[PET-MAD-S 1.6 (machine-learned potential)] Pb3Y (Pm-3m, No. 221): volume of the unit cell (Z = 1) = 115.2 Å³